Simulation summary

With r2SCAN meta-GGA, we obtain for the (110) face of BaCa₂Sn (No. 63) (t_film = 9.5 Å) a workfunction of 3.16 eV.